First-principles data

compound & space group & theory & result \\
\hline
triclinic SrCa$_{2}$SbO$_{6}$ & P1, No. 1 & r²SCAN & C45 -2.8 GPa; C46 -7.4 GPa; C56 -2.5 GPa \\
monoclinic SrY$_{2}$Te$_{4}$ & P2/m, No. 10 & r²SCAN+rVV10 shifted to the HSE06 gap & long-wavelength limit of the optical refractive index n$_{∞}$ 2.63; high-frequency dielectric constant 6.94; refractive index at a wavelength of 589 nm 3.04; Δn(λ → ∞) 0.159; birefringence Δn at 589 nm 0.359; E$_{onset}$ (direct absorption, α = 1/μm) 2.52 eV \\